Within r²SCAN, Pd5AuSn3 (P6_3/mcm, No. 193) is found to have an E_above_hull of 22 meV/atom, a cohesive energy of 4.19 eV/atom, a Fermi-level density of states of 0.28 per eV per atom, an unrenormalized Sommerfeld coefficient γ0 of 5.94 mJ/(mol K²), a density of 11.67 g/cc and a formation energy per atom including spin-orbit coupling of -0.437 eV/atom.
Within r²SCAN, La2PdZrS5 (Cmc2_1, No. 36) is found to have an E_above_hull of 72 meV/atom, a cohesive energy of 5.58 eV/atom, a Fermi-level density of states of 0.06 per eV per atom, an unrenormalized Sommerfeld coefficient γ0 of 1.26 mJ/(mol K²) and a density of 5.43 g/cc.
Ho5Sb3 (P6_3/mcm, No. 193) was studied in r²SCAN+rVV10, where its E_above_hull equals 0.0 meV/atom, its Fermi-level density of states equals 0.67 per eV per atom, its unrenormalized Sommerfeld coefficient γ0 equals 12.56 mJ/(mol K²), its density equals 9.35 g/cc, its total magnetization excluding 4f moments equals 0.81 μB per formula unit and its formation energy per atom including spin-orbit coupling equals -1.091 eV/atom.
Sc3Pt4Al4 (Immm) was studied in r²SCAN, where its E_above_hull equals 87 meV/atom, its cohesive energy equals 5.60 eV/atom, its Fermi-level density of states equals 0.59 per eV per atom, its unrenormalized Sommerfeld coefficient γ0 equals 15.3 mJ/(mol K²), its density equals 8.86 g/cc and its formation energy per atom including spin-orbit coupling equals -1.122 eV/atom.